DFT results

monoclinic Mg2Si2PSb2As [C2, no. 5] was studied in r2SCAN, where its cell volume V equals 413.2 Å³ and its number of formula units Z equals 2.
cubic NiPtGe [F-43m, no. 216] was studied in MS1, where its cell volume V (12 atoms) equals 176.1 Å³ and its volume per atom equals 14.68 Å³.
Within MS0, BaMgCdPAs [Cmc21] is found to have a cell volume V (20 atoms) of 506.1 Å³.
Within rVV10, Ni11Ge2Te4 [P4mm] is found to have a cell volume V of 271.4 Å³ and a number of formula units Z of 1.
cubic YAl [Pm-3m, no. 221] was studied in r2SCAN+rVV10, where its cell volume V (Z = 1) equals 46.32 Å³ and its volume per atom equals 23.16 Å³.
Within r2SCAN, monoclinic YO2 [C2/m, no. 12] is found to have a cell volume V of 154.4 Å³ and a number of atoms in the cell of 12.
Within PBEsol, tetragonal Ca2MgNi4Sn3 [P-4m2, no. 115] is found to have a cell volume V (10 atoms) of 191.4 Å³.
Within PBEsol, Cd2ZnSe3 [I-4m2] is found to have a cell volume V (12 atoms) of 314.2 Å³.
Within r2SCAN, monoclinic K2PbIn2O6 [C2/m, no. 12] is found to have a cell volume V of 353.5 Å³ and a number of formula units Z of 2.
CdZnO2 [P-4m2] was studied in optB88-vdW, where its cell volume V equals 57.53 Å³ and its number of formula units Z equals 1.
monoclinic La8Ag2Al [C2/m, no. 12] was studied in r2SCAN, where its cell volume V equals 704.3 Å³ and its number of formula units Z equals 2.
cubic Fe3Ge [Pm-3n, no. 223] was studied in PBEsol, where its cell volume V equals 94.68 Å³ and its number of formula units Z equals 2.